Computed values

Task: estimate the DFT-r2SCAN result for ScZn11Ga (C2/m).
Answer: mean Bader basin volume V_Bader of Sc 12.9 Å³, mean Bader basin volume V_Bader of Zn 14.9 Å³ and mean Bader basin volume V_Bader of Ga 16.2 Å³

Q: What does DFT-r2SCAN give for orthorhombic IrSi₂ (Cmce, no. 64)?
A: The ħω_p (intraband, unscreened) is 4.32 eV, the minimum unscreened plasma energy over polarizations is 2.38 eV, the lowest-energy plasmon is 22.38 eV, the absorptance averaged over the solar spectrum in the opaque limit is 48 %, the light transmittance τv of a 10 nm layer is 39 % and the spectral extent of optical hyperbolicity is 0.19 eV.

Q: What does DFT-r2SCAN give for PdPtNi6 (P-3m1) (2 + 2 superlattice)?
A: The density of states within about 0.4 eV of the Fermi energy is 1.226 states/eV per atom, the spin polarization near the Fermi level is -75.62 % and the maximum atom-resolved spin moment is 0.882 μ_B.

Task: estimate the DFT-r2SCAN result for Zn9Fe3N8 (P-1).
Answer: calculated density 6.33 g/cm^3, formation energy with respect to competing phases 99 meV atom⁻¹, E_coh per atom 3.24 eV per atom and electronic density of states at the Fermi level N(EF) 0.03 per eV per atom

Task: estimate the r²SCAN with HSE06 band edges result for Li at an interstitial site in rutile HfO₂ (at the allowed chemical potentials that minimize its formation energy) (remark: further charges may be stable).
Answer: defect formation energy at mid-gap -0.92 eV

Q: What does DFT-r2SCAN give for orthorhombic C₃MnSc₃ (Cmcm, no. 63)?
A: The Weiss temperature θW is -48 K.

Q: What does DFT-r2SCAN give for pyrochlore Cd₂O₇Re₂?
A: The R at λ = 450 nm is 16 %, the R at λ = 550 nm is 10 %, the R at λ = 633 nm is 20 % and the R at λ = 650 nm is 24 %.

Task: estimate the DFT-r2SCAN result for orthorhombic Al₅CuV₆ (Immm, no. 71).
Answer: compression modulus 123 GPa

Task: estimate the DFT-r2SCAN result for tetragonal FeNi₁₄Ti (P4/mmm, no. 123).
Answer: electric field gradient Vzz at Ti -1.00 ×10²¹ V/m², (Vxx − Vyy)/Vzz at the Ti site 0.00, absolute value of eQV_zz/h at the titanium nucleus 5.96 MHz, highest zero-field quadrupole resonance frequency of the Ti nuclei 1.28 MHz, electric field gradient Vzz at Fe -0.75 ×10²¹ V/m² and (Vxx − Vyy)/Vzz at the Fe site 0.00

Q: What does HSE06+BSE give for rhombohedral BaMoO₈Tl₂W (R3m, no. 160)?
A: The exciton binding energy (lowest direct state) is 1.423 eV, the optical gap (lowest bright exciton) is 3.912 eV and the n_BSE(589 nm) is 2.142.

Q: What does DFT-r2SCAN give for orthorhombic B₂FeW₂ (Immm, no. 71) (remark: metallic, and in good metals electrons carry most of the heat)?
A: The B/G is 1.60, the speed of sound (longitudinal) is 6.40 km/s, the transverse sound velocity is 3.74 km/s, the average speed of sound is 4.15 km/s, the Debye temperature TD is 567 K and the theoretical minimum κL is 1.6 W m-1 K-1.

Task: estimate the DFT-r2SCAN result for CsNa2VO4 (I-42m).
Answer: me* (DOS) 2.0 m0, 300 K effective density of conduction-band states NC 6.9e+19 per cm³, energy separation between the two lowest conduction bands 0.32 eV, hole eff. mass 2.5 m0, DOS effective mass m*_DOS (holes) 11 m0 and effective valence band density of states (300 K) 9.2e+20 per cm³

Q: What does DFT-r2SCAN give for tetragonal Sn₂Zr₃ (P4/mbm, no. 127)?
A: The plasma energy ħω_p is 3.14 eV, the Fermi velocity vF (rms) is 3.32 ×10⁵ m/s, the resistivity–mean free path product (ρλ) is 17.2 ×10⁻¹⁶ Ω m², the min. plasma freq. is 2.81 eV, the ωp,max is 3.72 eV and the ρλ product along the best axis is 12.2 ×10⁻¹⁶ Ω m².

Q: What does PET-MAD-S 1.6 (machine-learned potential) give for tetragonal Al₂As₃Ga₂N (P4̄m2, no. 115)?
A: The average volume per atom is 19.5 Å^3/atom.

Task: estimate the r²SCAN+rVV10 result for cubic TaN(100) covered by β-WP₂(010).
Answer: W_sep 1.84 J/m^2, minimum distance across the interface d_min 2.54 Å and contact potential 1.79 eV

Q: What does SevenNet-0 (machine-learned potential) give for tetragonal AlPdPt₂ (P4/mmm, no. 123)?
A: The E_f is -0.70 eV per atom.

Q: What does DFT-r2SCAN give for orthorhombic Al₂CO (Pna2₁, no. 33) (at a temperature of 600 K)?
A: The frequency at 50% cumulative lattice thermal conductivity for 100 nm grains is 181 1/cm and the frequency at 90% cumulative lattice thermal conductivity for 100 nm grains is 357 1/cm.

Q: What does r²SCAN+rVV10 give for orthorhombic Rb₂Sb₄Zn₅ (Cmcm, no. 63)?
A: The Zn 3d PDOS at EF (states/eV/Zn atom) is 0.001, the Sb 5s PDOS at EF (states/eV/Sb atom) is 0.001 and the Sb 5p PDOS at EF (states/eV/Sb atom) is 0.047.

Task: estimate the r²SCAN + spin-orbit coupling result for TlBeCl3 (C2/m).
Answer: valence-band spin splitting Δv 0.00 meV, VB spin-splitting coefficient α 0.00 eV Å, spin splitting of the conduction band 0.00 meV and spin-splitting parameter α of the conduction band 0.00 eV Å

Task: estimate the DFT-r2SCAN result for Ga₂AsSb(001) contacted by Pd₅In₃.
Answer: interfacial energy 0.55 J/m^2

Task: estimate the DFT-r2SCAN result for orthorhombic LiO₂(001) (terminated by a half-occupied layer of LiO₂ over LiO₂).
Answer: scalar surface stress ½ Tr f (positive if tensile) 0.3 N/m

Task: estimate the DFT-r2SCAN result for monoclinic Ag₂S₆TeV₃ (Pm, no. 6).
Answer: single-crystal elastic constant C44 25.5 GPa, single-crystal elastic constant C55 51.8 GPa, single-crystal elastic constant C66 25.8 GPa, single-crystal elastic constant C15 0.3 GPa, single-crystal elastic constant C25 -0.6 GPa and single-crystal elastic constant C35 1.3 GPa

Task: estimate the r²SCAN+rVV10 and r²SCAN result for orthorhombic AuLaTe₂ (Pbcm, no. 57).
Answer: centre of the most intense infrared absorption band 123 1/cm, IR intensity of the most intense mode 218 km/mol, total IR intensity 738 km/mol and highest LO frequency of the IR-active modes 164 1/cm

Q: What does DFT-r2SCAN give for VCr2B4 (Immm)?
A: The net spin moment is 0.00 μ_B/atom.